{"formula": "Na3NiRh3O8", "sg": "R-3m", "xc": "r²SCAN+U", "DOS spin polarization at E_F [%]": 100}